Computed values

Q: What does r2SCAN + spin-orbit coupling give for trigonal MgZn$_{2}$N$_{2}$ (P$\bar{3}$m1) (remark: The undoped crystal's own electrons and holes change the coefficient by 10 μV/K or more up to 10¹⁸ per cm³ at 600 K and up to 10¹⁹ at 900 K, and the second set's often at heavier doping and lower temperature too. Those values, of which some even have their sign reversed, hang on the gap, and on giving electrons and holes the same relaxation time. r2SCAN usually makes a gap too narrow. HSE06 gives these bands a gap of 1.45 eV)?
A: The σ/τ at zero doping and T = 600 K is 0.0073 ×10¹⁸ per Ω m s and the σ/τ at zero doping and T = 900 K is 0.12 ×10¹⁸ per Ω m s.

Task: estimate the DFT (r2SCAN) result for monoclinic Ag$_{2}$Cu$_{3}$F$_{10}$ (C2/m).
Answer: fractional change in magnetic moment per fractional change in volume -0.06 and modulus of hydrostatic compression 66.0 GPa

Task: estimate the hybrid DFT (HSE06) result for an orthorhombic Zr$_{3}$TaSi$_{2}$(110) slab (Fmm2) (11.3 Å film).
Answer: electron work function 3.41 eV

Task: estimate the DFT (r2SCAN) result for hexagonal Mg$_{3}$RhAg$_{2}$In$_{3}$ (P$\bar{6}$2m).
Answer: width of the energy range where the principal components of Re ε differ in sign 0.00 eV and mean imaginary part of the interband dielectric function from 800 to 2500 nm 42

Q: What does hybrid DFT (HSE06) give for triclinic K$_{2}$Se$_{5}$S$_{4}$ (P1)?
A: The calculated smallest direct gap is 1.89 eV and the calculated energy gap including spin-orbit interaction is 1.74 eV.

Q: What does r2SCAN+rVV10 with HSE06 band edges give for a film of monoclinic ZrS$_{3}$(001) on monoclinic Mg$_{3}$P$_{2}$O$_{8}$(011)?
A: The valence band discontinuity ΔE$_{v}$ (positive if higher in the film) is 1.97 eV and the conduction band discontinuity ΔE$_{c}$ (positive if higher in the film) is -3.31 eV.

Q: What does r2SCAN+rVV10 give for PbVO3Cl (Pnma)?
A: The square root of the per-axis mean-square displacement (MSD) of Pb at 298 K is 0.125 Å, the square root of the per-axis mean-square displacement (MSD) of V at 298 K is 0.087 Å, the square root of the per-axis mean-square displacement (MSD) of O at 298 K is 0.109 Å and the square root of the per-axis mean-square displacement (MSD) of Cl at 298 K is 0.113 Å.

Q: What does DFT (r2SCAN) give for CaPtAl2 (Cmcm)?
A: The elastic stiffness C11 is 172 GPa, the elastic stiffness C12 is 35.4 GPa, the elastic stiffness C13 is 72.2 GPa, the elastic stiffness C22 is 86.7 GPa, the elastic stiffness C23 is 27.8 GPa and the elastic stiffness C33 is 133 GPa.

Task: estimate the r2SCAN with HSE06 band edges result for the point defect Va$_{Mg}$ in wurtzite-derived Mg$_{2}$SbN$_{3}$ (Cmc2$_{1}$) (in equilibrium with the phases into which the crystal would decompose) (remark: further charges may be stable).
Answer: formation energy (charge +4, Fermi level at VBM) 2.54 eV, formation energy (charge +3, Fermi level at VBM) 2.36 eV, formation energy (charge +2, Fermi level at VBM) 2.33 eV, formation energy (charge +1, Fermi level at VBM) 3.46 eV, formation energy (charge 0, Fermi level at VBM) 3.89 eV and formation energy (charge -2, Fermi level at VBM) 8.81 eV

Task: estimate the r2SCAN + spin-orbit coupling result for tetragonal TiMnCu$_{4}$Al$_{2}$ (P4/mmm).
Answer: orbital moment of Ti for c-axis magnetisation 0.000 μB and orbital contribution to the Ti magnetic moment with spins oriented along the a axis -0.003 μB

Q: What does DFT (PBEsol) give for rhombohedral Mg$_{3}$IrO$_{6}$ (R$\bar{3}$)?
A: The refractive index at 589 nm is 1.582 and the refractive index at 193 nm is 1.952.

Task: estimate the r2SCAN + spin-orbit coupling result for CrOF (Cmcm).
Answer: spin magnetization 0.93 T

Task: estimate the DFT (r2SCAN) result for a cubic Mn$_{2}$TiAl(111) slab (Fm$\bar{3}$m).
Answer: specific surface energy 2.10 J/m2

Q: What does DFT (r2SCAN) give for MgMn2S4 (P2/m)?
A: The energy above the ground-state hull is 77 meV/atom, the crystal binding energy relative to isolated atoms is 3.91 eV per atom and the ρ is 3.34 g/cm3.

Task: estimate the PET-OMat-S (machine-learned potential) result for TaNbCo3Ru (P2/m) (1 + 1 superlattice).
Answer: mean atomic volume 13.4 Å³/atom

Q: What does DFT (r2SCAN) give for Lu3ScO6 (R-3)?
A: The m$_{h}$ (∥ ab) is 5.7 mₑ and the c-axis hole mass m$_{h}$,c is 7.1 mₑ.